TlHfSe2 [P-3m1], start: PBEsol / G₀W₀@PBEsol / G_0W_0(PBEsol) QP spectral weight Z at the Fermi energy: 0.708 / band narrowing at E_F from PBEsol to G0W0: -3 % / G0W0 occupied bandwidth (PBEsol starting point): 8.71 eV